vdW-DF3-opt2 gives cubic Ge1 Rh2 Ti1 (space group Fm-3m) a unit cell volume (Z = 4) of 228.2 Å³.